Computed values

According to r²SCAN, a defect pair of oxygen at the carbon position and a carbon antisite on the silicon site in 3C-SiC has a lowest energy found relative to the nearest pair (charge +2, 3.61 Å apart) of 1.47 eV.

According to r²SCAN, a defect pair of silicon at the arsenic position and sulfur at the arsenic position in zinc blende GaAs has a lowest energy found relative to the nearest pair (charge 0, 5.67 Å apart) of 0.09 eV.

At the r²SCAN level, a defect pair of a boron-site vacancy and carbon at the boron position in c-BN shows a lowest energy found relative to the nearest pair (charge -2, 3.61 Å apart) of 0.61 eV.

According to r²SCAN, a defect pair of a nitrogen-site vacancy and magnesium at the gallium position in alpha-GaN has a lowest energy found relative to the nearest pair (charge +2, 3.23 Å apart) of 0.16 eV, a lowest energy found relative to the nearest pair (charge +2, 3.73 Å apart) of 0.38 eV, a lowest energy found relative to the nearest pair (charge +2, 3.74 Å apart) of 0.42 eV and a lowest energy found relative to the nearest pair (charge +2, 4.54 Å apart) of 0.44 eV.

According to r²SCAN, a defect pair of tantalum at the zirconium position and carbon at the oxygen position in m-ZrO2 has a lowest energy found relative to the nearest pair (charge -1, 4.63 Å apart) of 0.70 eV and a lowest energy found relative to the nearest pair (charge -1, 4.94 Å apart) of 0.74 eV.

At the r²SCAN level, a defect pair of nitrogen at the phosphorus position and nitrogen at the phosphorus position in cubic GaP shows a lowest energy found relative to the nearest pair (charge 0, 5.45 Å apart) of -0.15 eV.

At the r²SCAN level, a defect pair of germanium at the aluminum position and germanium at the aluminum position in sapphire (Al2O3) shows a lowest energy found relative to the nearest pair (charge +2, 3.85 Å apart) of -0.07 eV.

At the r²SCAN level, a defect pair of zinc at the tin position and indium at the tin position in rutile SnO2 (P42/mnm) shows a lowest energy found relative to the nearest pair (charge -3, 4.76 Å apart) of -0.29 eV.